{"compound": "rock-salt calcium selenide", "method": "r2SCAN+rVV10", "net moment [μB/formula unit]": 0.00}
{"compound": "GdAuTl", "space_group": "F-43m", "method": "r2SCAN meta-GGA", "net moment [μB/formula unit]": 7.8}
{"compound": "HgSr2F6", "space_group": "P-3m1", "method": "r2SCAN meta-GGA", "net moment [μB/formula unit]": 0.00}
{"compound": "NaLuF4", "space_group": "P3", "method": "r2SCAN0", "net moment [μB/formula unit]": 0.00}
{"compound": "Rh5VZr2", "space_group": "Pbam", "method": "r2SCAN meta-GGA", "net moment [μB/formula unit]": 0.45}
{"compound": "Tl2DyCuTe3", "space_group": "R3m", "method": "r2SCAN meta-GGA", "remark": "4f moments left out", "net moment [μB/formula unit]": 0.00}
{"compound": "ScNi4Au", "space_group": "F-43m", "method": "r2SCAN meta-GGA", "remark": "the magnetic order is undecided", "net moment [μB/formula unit]": 1.23}
{"compound": "NbSrBaO4", "space_group": "I4mm", "method": "r2SCAN meta-GGA", "net moment [μB/formula unit]": 0.00}